{"formula": "Ca2VO4Cl", "sg": "Pbcm", "case": "V on Ca's site, site 4d at 0.36 0.53 0.25, in the growth that favours it most", "xc": "r²SCAN with HSE06 band edges", "formation energy with Fermi level at valence band top (charge +3) [eV]": -2.69, "formation energy with Fermi level at valence band top (charge +2) [eV]": -2.35, "formation energy with Fermi level at valence band top (charge +1) [eV]": -0.97, "formation energy with Fermi level at valence band top (charge 0) [eV]": 1.89, "formation energy with Fermi level at valence band top (charge -1) [eV]": 6.14}
{"formula": "delafossite AgRhO2", "sg": "R-3m", "case": "F on O's site, in the growth that favours it most", "xc": "r²SCAN with HSE06 band edges", "remark": "further charges may be stable", "formation energy with Fermi level at valence band top (charge +1) [eV]": 0.28, "formation energy with Fermi level at valence band top (charge 0) [eV]": 2.35}
{"formula": "elemental silicon (Si)", "case": "point defect P_i, in the growth that favours it most", "xc": "r²SCAN with HSE06 band edges", "formation energy with Fermi level at valence band top (charge +1) [eV]": 3.02, "formation energy with Fermi level at valence band top (charge 0) [eV]": 3.62, "formation energy with Fermi level at valence band top (charge -1) [eV]": 4.39}
{"formula": "rocksalt strontium monotelluride", "case": "point defect H_i, in the growth that favours it most", "xc": "r²SCAN+rVV10 with HSE06 band edges", "remark": "further charges may be stable", "formation energy with Fermi level at valence band top (charge +1) [eV]": 1.01, "formation energy with Fermi level at valence band top (charge -1) [eV]": 3.44}